crystal  symmetry  case  theory  remark  result
Sb2O3  P21/c  121Sb Mössbauer spectrum  r²SCAN  -  site-averaged isomer shift δIS (rel. to InSb) -3.28 mm/s
RbKGa3  I4/mmm  -  r²SCAN  -  dNN(Ga–Ga) 2.53 Å; dNN(Rb–Rb) 3.39 Å; dNN(K–Ga) 3.53 Å
Na₂Te₂O₅  C2/c  Te_{Na}, site (0.17, 0.01, 0.71), multiplicity 8, Wyckoff letter f  r2SCAN with HSE06 band edges  further charges may be stable  E_ZPL (hole capture, initial charge -1) 2.24 eV; Franck–Condon relaxation energy on hole trapping by the -1 charge state 0.98 eV; average phonon energy ⟨ħω⟩ for hole trapping at a defect of charge -1 37 meV; S (Huang–Rhys, lower bound) for h⁺ capture at q = -1 27.0; classical hole capture barrier (q = -1) 0.40 eV; peak emission energy Eem for hole capture at charge -1 (if radiative) 1.26 eV
Ca₃Mo₂O₇  Cc  -  r2SCAN+U and HSE06  -  strongest infrared line wavenumber 515 cm⁻¹; maximum IR mode intensity 2063 km/mol; sum of IR intensities 13714 km/mol; maximum polar-mode LO frequency ωLO 742 cm⁻¹
ordered ScSe₀.₈S₀.₂  Immm  -  r²SCAN  -  visible transmittance T_vis at a film thickness of 10 nm 77 %; width of the hyperbolic frequency range 0.00 eV; mean ε2 over 800–2500 nm (interband only, no Drude term) 6.3
CdBi₂  I4/mmm  -  r2SCAN+rVV10  -  reflectivity at 450 nm 55 %; reflectivity at 550 nm 74 %; reflectivity at 633 nm 76 %; reflectivity at 650 nm 76 %
thortveitite (Sc2Si2O7)  C2/m  -  r2SCAN+rVV10  -  total magnetic moment per atom 0.00 Bohr magnetons per atom
C₆H₁₅NO₂  P1̄  -  HSE06  -  calculated band gap Eg 6.78 eV
melilite-type Pr₂Be₂GeO₇  -  -  r²SCAN  -  specific isochoric heat capacity cv at T = 298 K 0.431 kJ/(kg K)
YMg₃Pt₂  Pmc2₁  -  r²SCAN  -  principal component of the electric field gradient at the yttrium site 2.91 ×10²¹ V/m²; EFG asymmetry parameter η at the Y site 0.45
Mg₂VI₆  P3̄1m  2D sheet, 2-layer slab  rVV10  -  surface EA 3.43 eV
Mn₂TiGa  Fm3̄m  -  r²SCAN  -  dNN(Mn–Ga) 2.64 Å; dNN(Mn–Ti) 2.64 Å
Sr2BiS4  Pbam  -  r2SCAN+rVV10  -  Drude plasma energy ħΩ_p 1.93 eV; r.m.s. Fermi speed 2.55 ×10⁵ m/s; product of resistivity and mean free path 41.1 ×10⁻¹⁶ Ω m²; minimum plasma energy ħω_p 1.60 eV; maximum plasma energy ħω_p 2.33 eV; resistivity scaling figure of merit ρλ for the best axis 33.1 ×10⁻¹⁶ Ω m²
Ni₆Ga₂H  Fm3̄m  -  r²SCAN  -  Ni local moment 0.20 Bohr magnetons
AlGa₄NP₄  P1  -  DD-RSH-CAM  -  calculated band gap Eg 2.33 eV
Zn₂As₂O₇  C2/c  -  r²SCAN  -  frequency of the highest phonon mode 964 cm⁻¹; highest zone-centre LO frequency 964 cm⁻¹; mean vibrational frequency 387 cm⁻¹; Debye temp. (from avg. phonon frequency) 742 K; largest phonon band gap 243 cm⁻¹; energy of zero-point lattice vibrations 71.9 meV/atom
K2AgCu2Cl6  C2/m  -  r2SCAN+U+rVV10  -  Drude plasma energy ħΩ_p 1.43 eV; r.m.s. Fermi speed 2.92 ×10⁵ m/s; product of resistivity and mean free path 71.2 ×10⁻¹⁶ Ω m²; minimum plasma energy ħω_p 0.18 eV; maximum plasma energy ħω_p 2.30 eV; resistivity scaling figure of merit ρλ for the best axis 27.5 ×10⁻¹⁶ Ω m²
ZrCuSiAs-type LaMnAsO  P4/nmm  -  r²SCAN  -  rigidity modulus 43 GPa; elastic modulus 108 GPa
(001)-oriented Li₄AsN₃ surface  Ibca  -  r²SCAN  -  γ_surf 1.22 J m⁻²
AgGaSnS4  I-4  at 600 K  r2SCAN+rVV10  -  lattice thermal conductivity along the a axis 1.2 W/mK; b-axis lattice thermal conductivity 1.2 W/mK; κ_lat (c axis) 1.2 W/mK
Sr₆ScAl(BO₃)₆  R3̄  v_{O}, site (0.01, 0.26, 0.19), multiplicity 18, Wyckoff letter f  r2SCAN with HSE06 band edges  -  (0/+2) level relative to the valence band maximum 3.81 eV; (0/+2) level's depth below the conduction band minimum 3.09 eV; (−1/0) level relative to the valence band maximum 6.00 eV; (−1/0) level's depth below the conduction band minimum 0.90 eV; (−2/−1) level relative to the valence band maximum 6.46 eV; (−2/−1) level's depth below the conduction band minimum 0.43 eV
PrAlH₆  R3̄m  p-type transport  r2SCAN + spin-orbit coupling  -  thermopower S with 1e+18 carriers/cm³ at 900 K 759 μV K⁻¹; thermopower S with 1e+19 carriers/cm³ at 900 K 561 μV K⁻¹; thermopower S with 1e+20 carriers/cm³ at 900 K 365 μV K⁻¹; thermopower S with 1e+21 carriers/cm³ at 900 K 189 μV K⁻¹
ZrTa₂N  P4/nmm  -  BEEF-vdW  -  reflectivity R(λ = 589 nm) 54.74 %; refractive index at 589 nm 2.616; extinction coefficient k at 589 nm 3.169; refractive index at 193 nm 1.643; extinction coefficient k at 193 nm 2.469
Ti₃CNS  P3̄m1  -  r²SCAN  -  Ti 3d partial density of states at the Fermi level per eV per Ti atom 0.72; C 2p partial density of states at the Fermi level per eV per C atom 0.051; N 2p partial density of states at the Fermi level per eV per N atom 0.14; S 3p partial density of states at the Fermi level per eV per S atom 0.076